Calculated properties

## CaMg23Zn8S32 (space group P-42m)
r2SCANh results
total magnetic moment: 0.00 μB/formula unit

## Ca3Y2Si3O12 (space group I41/acd)
r²SCAN results
magnetic moment per formula unit: 0.00 μB

## H2 Se1 Si1 (space group Pnna, No. 52)
r2SCAN+D4 results
total spin moment: 0.00 μB per formula unit

## Rh1 Te1 Tm1 (space group F-43m, No. 216)
r2SCAN+rVV10 results
remark: 4f moments left out
total spin moment: 0.00 μB per formula unit

## Co2 Ni5 Pd1 Pt1 (space group Cm, No. 8)
LDA results
remark: another spin order may be lower
net moment: 7.46 μB per formula unit

## Ni1 O5 Sr4 (space group P-3m1, No. 164)
r2SCAN+U results
net moment: 0.00 μB per formula unit

## BSe (space group R-3m)
r2SCAN+rVV10 results
total spin moment: 0.00 μB/formula unit

## As3 In5 S3 (space group Cm, No. 8)
r²SCAN results
net magnetic moment: 0.00 μB per formula unit

## Al16 Ru7 Zr6 (space group Fm-3m, No. 225)
r²SCAN results
net moment per formula unit: 0.00 μB

## B1 Y5 (space group R-3m, No. 166)
r²SCAN results
remark: the magnetic order is undecided
total magnetic moment: 2.62 μB/formula unit

## Be1 Mg2 O3 (space group P6_1, No. 169)
r²SCAN results
total magnetic moment: 0.00 μB per formula unit

## F4 Mn1 Na4 O1 (space group Cm, No. 8)
r2SCAN+U results
total magnetic moment: 0.00 μB/formula unit

## Mn1 Nb1 Ru2 (space group Fm-3m, No. 225)
HSE06 results
remark: other calculations of this phase find no net moment
net magnetic moment: 4.40 μB per formula unit

## B1 C2 La1 N2 (space group R-3m, No. 166)
r²SCAN results
magnetic moment per formula unit: 0.00 μB

## Fe1 Mo1 V2 (space group F-43m, No. 216)
r²SCAN results
remark: doubtful; another spin order may be lower
net magnetic moment: 1.09 μB/formula unit

## KNaY2Se4 (space group R-3m)
r2SCAN+rVV10 results
total magnetic moment per formula unit: 0.00 μB

## Cl6 Fe1 Li1 Rb2 (space group Fm-3m, No. 225)
r2SCAN+U results
net moment per formula unit: 0.00 μB

## copper bismuthate (space group P2_1/c, No. 14)
r²SCAN results
net moment per formula unit: 0.00 μB

## Cu16 Gd7 O32 U1 (space group P2, No. 3)
r2SCAN+U results
remark: the magnetic order is undecided
net moment: 32.00 μB per formula unit

## C4 Hf1 Sc5 (space group C2/m, No. 12)
r²SCAN results
net magnetic moment per formula unit: 1.08 μB

## Al1 Lu1 Mg3 Yb3 (space group R-3m, No. 166)
r²SCAN results
magnetic moment per formula unit: 0.00 μB

## tricobalt carbide (space group R-3c, No. 167)
MVS results
remark: another spin order may be lower
magnetic moment per formula unit: 3.97 μB

## O7 Ra2 Ta2 (space group Cmcm, No. 63)
r2SCANh results
net magnetic moment per formula unit: 0.00 μB

## Cs1 Mn1 O12 P4 (space group P2_1, No. 4)
r2SCAN+U results
magnetic moment: 4.00 μB/formula unit

## C2 Fe1 Ho1 (space group Cc, No. 9)
r²SCAN results
remark: 4f moments left out
total spin moment per formula unit: 0.00 μB

## I1 In1 Te1 (space group Pmn2_1, No. 31)
r2SCAN+rVV10 results
magnetic moment per formula unit: 0.00 μB

## Ni1 O6 Pt1 Sr3 (space group R-3c, No. 167)
r²SCAN results
remark: other calculations of this phase find no net moment
total spin moment: 2.00 μB per formula unit

## F6 Li1 Rb2 Sc1 (space group Fm-3m, No. 225)
PBE results
total magnetic moment: 0.00 μB/formula unit

## Cr1 Zr5 (space group Cmmm, No. 65)
PBEsol+SOC results
remark: another spin order may be lower
magnetic moment per formula unit: 1.55 μB

## Nb3VS8 (space group Pmm2)
PBEsol results
remark: another spin order may be lower
magnetic moment per formula unit: 1.23 μB

## B2 Lu1 Os3 (space group P6/mmm, No. 191)
PBE results
magnetic moment: 0.00 μB/formula unit

## ScAs2P3 (space group P21/m)
r²SCAN results
magnetic moment: 0.00 μB/formula unit